First-principles data

When VWC2 (P-6m2) is calculated with PBEsol, the volume of the conventional unit cell is 44.84 Å³ and the number of formula units Z is 1.